CaLa2Pt9 (space group R-3m) was studied in DFT-r2SCAN, where its nearest neighbours (Pt–Pt) equals 2.70 Å, its nearest neighbours (La–Pt) equals 3.09 Å and its nearest neighbours (Ca–Pt) equals 3.14 Å.
Ag5PdBr8 (space group I-4, no. 82) was studied in r2SCAN+rVV10, where its nearest neighbours (Pd–Br) equals 2.48 Å and its nearest neighbours (Ag–Br) equals 2.70 Å.
SrMgCl4 (space group I41/a, no. 88) was studied in r2SCAN+rVV10, where its nearest neighbours (Mg–Cl) equals 2.36 Å and its nearest neighbours (Sr–Cl) equals 2.96 Å.
AmCm3(PO4)4 (space group Cm, no. 8) was studied in DFT-r2SCAN, where its nearest neighbours (P–O) equals 1.54 Å, its nearest neighbours (Am–O) equals 2.40 Å and its nearest neighbours (Cm–O) equals 2.40 Å.
Within r2SCAN+rVV10, LaMgSb2 (space group P4/nmm) is found to have a nearest neighbours (Mg–Sb) of 2.92 Å, a nearest neighbours (Sb–Sb) of 3.15 Å and a nearest neighbours (La–Sb) of 3.31 Å.
Sc2Zn3Ga4 (space group Cmce, no. 64) was studied in DFT-r2SCAN, where its nearest neighbours (Zn–Ga) equals 2.49 Å and its nearest neighbours (Sc–Zn) equals 2.96 Å.
pyrochlore Gd2Mn2O7 was studied in r2SCAN+U, where its nearest neighbours (Mn–O) equals 1.93 Å and its nearest neighbours (Gd–O) equals 2.17 Å.
RhPS (space group Pca21, no. 29) was studied in DFT-r2SCAN, where its nearest neighbours (P–S) equals 2.16 Å and its nearest neighbours (Rh–P) equals 2.33 Å.